DFT results

When Hf3CoB7 (Cmcm) is calculated with DFT-r2SCAN, the R(450 nm) is 44 %, the R(550 nm) is 49 %, the R(633 nm) is 50 % and the R(650 nm) is 49 %.
When Au<sub>4</sub>Ba<sub>3</sub>Pt<sub>2</sub> (C2/m) is calculated with DFT-r2SCAN, the intraband plasma frequency is 3.74 eV, the root-mean-square Fermi velocity is 7.10 ×10⁵ m/s, the electrical resistivity times electron MFP is 25.6 ×10⁻¹⁶ Ω m², the lowest Drude plasma frequency is 2.39 eV, the largest principal value of ω<sub>p</sub> is 4.36 eV and the electrical resistivity times electron mean free path (ρ·λ) for transport along the best axis is 19.2 ×10⁻¹⁶ Ω m².
When BiS<sub>3</sub>Sc (100) (P2<sub>1</sub>/m) (12.2 Å film) is calculated with DFT-HSE06, the surface EA is 5.8 eV.
We ran vdW-DF on AuCu<sub>2</sub>GaMg<sub>4</sub> (R-3m) and found that its near-Fermi-level density of states (DOS, window half-width ≈ 0.2 eV) is 0.271 states/eV per atom.
When Cd<sub>2</sub>SeTe (10-10) (P3m1) (outermost layer CdTe, subsurface CdSe, from the bulk band edges) is calculated with r2SCAN+rVV10, the surface ionization potential is 5.6 eV.
We ran DFT-r2SCAN on FeGaGeIr (111) (F-43m) and found that its surface energy per unit area is 0.9 J/m2.
We ran r2SCAN + SOC on Cu<sub>2</sub>S<sub>3</sub>Si (Cmc2<sub>1</sub>) and found that its intrinsic σ/τ at 900 K is 0.00088 ×10¹⁸ per Ω m s.
When CoNi<sub>9</sub>Pt<sub>2</sub> (P4/mmm) is calculated with DFT-r2SCAN, the Co-3d N(E<sub>F</sub>) per eV per Co atom is 0.99, the Ni-3d N(E<sub>F</sub>) per eV per Ni atom is 1.23 and the Pt-5d N(E<sub>F</sub>) per eV per Pt atom is 0.48.
We ran DFT-r2SCAN on HfN<sub>3</sub>Ti<sub>2</sub> (Immm) and found that its E<sub>form</sub> is -1.9 eV per atom.
We ran r2SCAN+rVV10 on P41212 SiO2(100) on Pm-3m NiAl(110) (remark: an idealized interface; this method failed its lab check) and found that its reciprocal of the frozen-ion interface capacitance per unit area is -1.0 m²/F and its EOT adder in the frozen-ion approximation is -0.4 angstrom.
We ran r2SCAN+rVV10 on Y3SbAs2 (P-3m1) and found that its occupied As 4s band centre relative to E<sub>F</sub> is -10.56 eV, its 4p orbital population per As atom (occupied states) is 4.0 and its occupied As 4p band centre relative to E<sub>F</sub> is -2.49 eV.
When GdB3O6 (C2/c) is calculated with DFT-HSE06, the calculated bandgap energy is 7.3 eV.
Experiment gives GaN (P63mc) a defect level below the conduction band of 0.58 eV (for Fe, acceptor, Ga site, electron trap E3, DLTS) and a defect level below the conduction band of 0.5 eV (for Fe, acceptor-like trap, approximate). We ran DFT-HSE06 on a Fe-on-Ga substitution (FeGa) in gallium nitride and found that its (0/-1) defect level above the top of the valence band is 2.75 eV and its (0/-1) defect level below the bottom of the conduction band is 0.45 eV.
We ran DFT-HSE06 on RaSe<sub>3</sub>Sr<sub>2</sub> (P-3m1) and found that its calculated bandgap energy is 2.9 eV.
We ran DFT-r2SCAN on Ag<sub>3</sub>AlLa<sub>2</sub> (Fmmm) and found that its bare Drude plasma energy is 3.50 eV, its lowest principal unscreened plasma frequency is 3.27 eV, its lowest plasmon energy is 10.97 eV, its quasi-static Q<sub>LSPR</sub> (−ε<sub>1</sub>/ε<sub>2</sub>) at 633 nm is 0.80, its α<sub>s</sub> (opaque sample) is 36 % and its visible light transmittance of a 10 nm film is 38 %.
We ran SevenNet-l3i5 (machine-learned potential) on HfO<sub>6</sub>TaY (P-31c) (remark: without LO-TO splitting) and found that its highest-frequency Γ mode without LO–TO splitting is 714 1/cm.